DFT results

With PET-OMat-S (machine-learned potential), we obtain for CoPb [C2/m] a volume of the unit cell of 295.7 Å³, a number of atoms in the cell of 16 and a volume per atom of 18.48 Å³.

Calculations on NiPt₃Te₄ [Fmmm] with DFT-PBEsol yield a unit cell volume of 806.7 Å³ and a number of formula units Z of 4.

Calculations on β-NiGa with DFT-PBEsol yield a cell volume (2 atoms) of 23.93 Å³.

Calculations on NbRhSi [F4̄3m] with MS2 yield a unit cell volume of 201.9 Å³ and a number of atoms in the cell of 12.

Calculations on OsNbO4 [P21] with DFT (r2SCAN) yield a cell volume V (12 atoms) of 133.9 Å³.

Calculations on Zn₇Sb₂O₁₂ [C2/c] with DFT (r2SCAN) yield a unit-cell volume of 952.6 Å³ and a number of atoms in the cell of 84.

With DFT (r2SCAN), we obtain for Hf₂SiN₄ [C2/m] a unit cell volume (Z = 4) of 325.1 Å³.

With MACE-MPA-0 (machine-learned potential), we obtain for Ga₄SbP₃ [P4̄3m] a cell volume V of 183.0 Å³, a number of atoms in the cell of 8 and a volume per atom of 22.88 Å³.

Calculations on LiLuOF₂ [P2₁/m] with DFT (r2SCAN) yield a unit-cell volume of 117.7 Å³, a number of atoms in the cell of 10 and a volume per atom of 11.77 Å³.

Calculations on alpha-germanium(II) selenide with rev-vdW-DF2 yield a unit-cell volume of 189.0 Å³ and a number of formula units Z of 4.

With DFT (r2SCAN), we obtain for Ca₃V₂O₃S₄ [P6₃] a unit cell volume (Z = 2) of 428.4 Å³.

With DFT (r2SCAN), we obtain for Mg3Y3LuCo2 [Pm] a unit-cell volume (9 atoms) of 211.3 Å³ and a volume per atom of 23.48 Å³.

Calculations on orthorhombic calcium hafnium oxide [Pnma] with DFT-PBEsol yield a cell volume V (Z = 4) of 251.2 Å³.

Calculations on LiAlH₂ [Cmcm] with WC yield a unit cell volume of 206.9 Å³ and a number of formula units Z of 4.

With DFT (LDA), we obtain for ZnO (zinc monoxide) [F4̄3m] a cell volume of 89.75 Å³ and a number of atoms in the cell of 8.

With r2SCAN+U, we obtain for K₆AlVO₆ [Cm] a volume of the conventional unit cell of 493.4 Å³, a number of formula units Z of 2 and a volume per atom of 17.62 Å³.